Simulation summary

Formula  Symmetry  Theory  Remark  Result
Ni9Ta2La  R-3m  DFT (r2SCAN)  -  3d-projected electron count per Ni site in the occupied bands 8.8; centroid of the occupied Ni 3d PDOS (EF = 0) -2.18 eV
Li3Pu3VS8  R-3m  DFT (r2SCAN)  -  magnetic moment per atom 1.07 μB/atom
NbScSr2O6  R-3  LC-ωPBE  without LO-TO splitting  highest optical phonon frequency at Γ 862 1/cm
Al3InSbAs3  P3m1  DFT (PBEsol)  -  electron effective mass 0.07 m_0